DFT results

1. WPdAu3 intermetallic [Cm]: PBEsol cell volume 160.1 Å³, number of formula units Z 2, volume per atom 16.01 Å³
2. zinc chromium fluoride (ZnCrF5) [P-1]: r2SCAN+U cell volume 338.5 Å³, number of atoms in the cell 28
3. molybdenum tungsten nickel phosphide (Mo2WNi3P3) [Amm2]: MACE-MPA-0 (machine-learned potential) cell volume (18 atoms) 217.0 Å³
4. LiSc6HfTa2C6Cl6 [C2/m]: r2SCAN cell volume 676.7 Å³, number of atoms in the cell 44
5. RbCsI2Cl12 [R-3m]: AM05 cell volume (hexagonal axes) 1576 Å³, number of formula units Z 3
6. Ba3Ca intermetallic [Cmmm]: r2SCAN+SOC cell volume 471.5 Å³, number of formula units Z 2
7. Ag3TeSe [R32]: r2SCAN cell volume (hexagonal axes) 708.3 Å³, number of formula units Z 6
8. CrWNi10 intermetallic [Cm]: PET-OMat-S (machine-learned potential) cell volume 269.8 Å³, number of formula units Z 2, volume per atom 11.24 Å³
9. CaCuBi intermetallic [Pnma]: SevenNet-0 (machine-learned potential) cell volume 292.4 Å³, number of formula units Z 4
10. NbCr2 [I41/amd]: HSE12s cell volume (Z = 4) 160.7 Å³
11. Pb2CdSnS4 [R3m]: PBEsol cell volume (hexagonal axes) 567.2 Å³, number of atoms in the cell 24, volume per atom 23.63 Å³
12. strontium magnesium nickel nitride (Sr2MgNi3N3) [Amm2]: r2SCAN cell volume (Z = 2) 288.0 Å³, volume per atom 16.00 Å³